Computed values

| compound | space group | method | Debye temperature (elastic) [K] |
|---|---|---|---|
| Be2SSe | I-42d | DFT-PBEsol | 548.5 |
| In5As2Sb3 | Imm2 | DFT-PBEsol | 209.1 |
| YbPd2Pt | P4/mmm | DFT-PBEsol | 263.9 |
| CsCa2InCl6 | R3 | DFT-PBEsol | 197.7 |